Calculated properties

* In$_6$Al (C2/m): r²SCAN (remark: doubtful: it relaxed to a cell whose proportions differ from the given one's by over 8%) volume of the conventional unit cell (14 atoms) 355.1 Å³, volume per atom 25.37 Å³